When W3MnB8 (Pm, no. 6) is calculated with r²SCAN, the cell volume V is 107.9 Å³ and the number of formula units Z is 1. When Ba2ZrTiO6 (P4/mmm) is calculated with GGA-PBE, the cell volume V is 140.3 Å³ and the number of formula units Z is 1. When SnGa3Co4 (R-3m, no. 166) is calculated with GGA-PBEsol, the cell volume V (hexagonal axes) is 296.5 Å³, the number of atoms in the cell is 24 and the volume per atom is 12.36 Å³. We ran r²SCAN on Lu2Co3Rh3B4 (P2/m) and found that its cell volume V (12 atoms) is 139.9 Å³.